Calculated properties

* TlMoO3 (Fd-3m), double counting: following, kelvin: 600: PBEsol+DMFT at 600 K share of the density of states projected onto magnetic ions at the poorer gap edge in dynamical mean-field theory (0 if there is no gap or a wide band sets it) 0.0 %, electronic heat capacity coefficient by DMFT 33.5 mJ/(mol K²)
* SrRhO3 (Pm-3m), double counting: following, kelvin: 600: PBEsol+DMFT at 600 K share of the density of states projected onto magnetic ions at the poorer gap edge in dynamical mean-field theory (0 if there is no gap or a wide band sets it) 0.0 %, electronic heat capacity coefficient by DMFT 18.0 mJ/(mol K²)
* Sr3Ru2O7 (I4/mmm): PBEsol+DMFT at 600 K share of the density of states projected onto magnetic ions at the poorer gap edge in dynamical mean-field theory (0 if there is no gap or a wide band sets it) 0.0 %, electronic heat capacity coefficient by DMFT 64 mJ/(mol K²); vs experimental value: Sr3Ru2O7 (Ccce): Sommerfeld coefficient = 220 mJ/(mol K²) (specific heat)
* quadruple perovskite NaCu3V4O12: PBEsol+DMFT at 600 K share of the density of states projected onto magnetic ions at the poorer gap edge in dynamical mean-field theory (0 if there is no gap or a wide band sets it) 0.0 %, electronic heat capacity coefficient by DMFT 90 mJ/(mol K²)
* NiSe (P4/nmm), double counting: fixed, kelvin: 600: PBEsol+DMFT at 600 K with a fixed double counting share of the density of states projected onto magnetic ions at the poorer gap edge in dynamical mean-field theory (0 if there is no gap or a wide band sets it) 0.0 %, electronic heat capacity coefficient by DMFT 7.8 mJ/(mol K²)
* PdV4S8 (I-4m2), double counting: fixed, kelvin: 600: PBEsol+DMFT at 600 K with a fixed double counting share of the density of states projected onto magnetic ions at the poorer gap edge in dynamical mean-field theory (0 if there is no gap or a wide band sets it) 0.0 %, electronic heat capacity coefficient by DMFT 75 mJ/(mol K²)
* Ni2VSe4 (Cm), double counting: fixed, kelvin: 600: PBEsol+DMFT at 600 K with a fixed double counting share of the density of states projected onto magnetic ions at the poorer gap edge in dynamical mean-field theory (0 if there is no gap or a wide band sets it) 0.0 %, electronic heat capacity coefficient by DMFT 30.8 mJ/(mol K²)
* NaNi2Se2 (I4/mmm), double counting: fixed, kelvin: 600: PBEsol+DMFT at 600 K with a fixed double counting share of the density of states projected onto magnetic ions at the poorer gap edge in dynamical mean-field theory (0 if there is no gap or a wide band sets it) 0.0 %, electronic heat capacity coefficient by DMFT 22.5 mJ/(mol K²)
* Ti6AlGeH2 (Fm-3m), double counting: fixed, kelvin: 600: PBEsol+DMFT at 600 K with a fixed double counting share of the density of states projected onto magnetic ions at the poorer gap edge in dynamical mean-field theory (0 if there is no gap or a wide band sets it) 0.0 %, electronic heat capacity coefficient by DMFT 43 mJ/(mol K²)
* Ti5VIr2 (P-4m2), double counting: fixed, kelvin: 600: PBEsol+DMFT at 600 K with a fixed double counting share of the density of states projected onto magnetic ions at the poorer gap edge in dynamical mean-field theory (0 if there is no gap or a wide band sets it) 0.0 %, electronic heat capacity coefficient by DMFT 29.6 mJ/(mol K²)
* CaMoO3 (Pnma), double counting: following, kelvin: 600: PBEsol+DMFT at 600 K share of the density of states projected onto magnetic ions at the poorer gap edge in dynamical mean-field theory (0 if there is no gap or a wide band sets it) 0.0 %, electronic heat capacity coefficient by DMFT 15.5 mJ/(mol K²)